Computed values

Crystal  Symmetry  Theory  Remark  Result
Ti$_{2}$Pt$_{3}$  Cmcm, orthorhombic  PET-MAD-S 1.6 (machine-learned potential)  -  unit cell volume (20 atoms) 314.2 Å³; volume per atom 15.71 Å³
La12Ni6Ru  Im-3  r2SCAN meta-GGA  -  volume of the conventional unit cell 993.7 Å³; number of atoms in the cell 38; volume per atom 26.15 Å³
rock-salt ScS  Fm-3m  r2SCAN+rVV10  -  volume of the unit cell 140.8 Å³; number of formula units Z 4
Cd6S5O  R3  DFT (PBEsol)  -  unit-cell volume (hexagonal axes, 36 atoms) 824.7 Å³
HfTi$_{2}$Cu$_{2}$NiAl$_{3}$  Amm2, orthorhombic  r2SCAN meta-GGA  -  unit-cell volume 268.1 Å³; number of formula units Z 2
Ti4Co5Ga  P4/mmm  r2SCAN meta-GGA  -  volume of the conventional unit cell 130.0 Å³; number of formula units Z 1; volume per atom 13.00 Å³
LaCoO3  R-3c  r2SCAN meta-GGA  -  volume of the unit cell (hexagonal axes) 330.8 Å³; number of atoms in the cell 30
RbBaBiBr$_{6}$  P-31c, trigonal  r2SCAN+rVV10  -  cell volume V 740.3 Å³; number of atoms in the cell 18
Zr$_{3}$S$_{4}$Te$_{2}$  P-3m1, trigonal  DFT-LDA  -  unit cell volume (9 atoms) 210.2 Å³; volume per atom 23.35 Å³
WHfS$_{2}$Te$_{2}$  P-3m1, trigonal  rev-vdW-DF2  -  unit cell volume 266.7 Å³; number of formula units Z 2; volume per atom 22.23 Å³
Cs$_{2}$AgInBrCl$_{5}$  I4mm, tetragonal  DFT (PBEsol)  -  unit cell volume 574.3 Å³; number of formula units Z 2; volume per atom 28.72 Å³
Ti$_{2}$Zn  P6$_{3}$/mmc, hexagonal  HSE06 hybrid DFT  doubtful: a missing or small moment may come from starting with too little spin, or none  conventional cell volume (Z = 2) 96.36 Å³
S$_{2}$I  C2/m, monoclinic  rev-vdW-DF2  -  volume of the unit cell 322.1 Å³; number of formula units Z 4
ZrCoGa  P-62m  PET-MAD-S 1.6 (machine-learned potential)  -  cell volume V 138.4 Å³; number of formula units Z 3
Cs2PtF4BrCl  I4mm  N12  -  volume of the conventional unit cell 443.2 Å³; number of atoms in the cell 18; volume per atom 24.62 Å³
Ni$_{3}$ZnGa$_{2}$  P-3m1, trigonal  r2SCAN meta-GGA  -  cell volume 70.80 Å³; number of atoms in the cell 6; volume per atom 11.80 Å³
Cu$_{3}$Ag$_{3}$O$_{2}$  P1, triclinic  DFT (PBEsol)  -  volume of the unit cell (8 atoms) 101.5 Å³; volume per atom 12.69 Å³
Be2AlGe2N5  C2221  r2SCAN meta-GGA  -  conventional cell volume 378.4 Å³; number of atoms in the cell 40
ZrNbMoS5  P1  r2SCAN+rVV10  -  unit cell volume 300.5 Å³; number of formula units Z 2
AlClIBr  P1, triclinic  HSE06+D3(BJ)  -  volume of the unit cell 220.7 Å³; number of formula units Z 2
La$_{2}$Pt$_{2}$In  Cmmm, orthorhombic  r2SCAN meta-GGA  -  conventional cell volume 255.5 Å³; number of atoms in the cell 10; volume per atom 25.55 Å³
Fr$_{2}$NaNpCl$_{6}$  Fm-3m, cubic  r2SCAN+U  -  cell volume V (Z = 4) 1330 Å³
Zr$_{3}$PdAu$_{5}$Al$_{3}$  Imm2, orthorhombic  PET-OMAD-S (machine-learned potential)  -  unit cell volume (24 atoms) 418.8 Å³
PbCoC$_{2}$O$_{6}$  R-3m, rhombohedral  SevenNet-l3i5 (machine-learned potential)  -  unit cell volume (hexagonal axes) 362.9 Å³; number of atoms in the cell 30; volume per atom 12.10 Å³